compound  symmetry  system  theory  WF [eV]
ThRhSi3  I4mm  (101) surface, ending in Th over Si  r2SCAN  2.4